We ran DFT (r2SCAN) on Ca2TiO4 (Pnma) (evaluated at temperature T = 300 K) and found that its cubic forces at classical thermal displacements percent of harmonic is 15, its four phonon percent of heat carrying phonons scattering is 4 and its tunnelling percent of conductivity is 6.

We ran r²SCAN+rVV10 on NbS2Br2 (P-1) and found that its mean phonon frequency (Nb) is 226 cm-1, its mean phonon frequency (S) is 291 cm-1 and its mean phonon frequency (Br) is 126 cm-1.